Computed values

Ga1 I1 (space group Cmcm, No. 63) by r²SCAN → total spin moment 0.00 μB per formula unit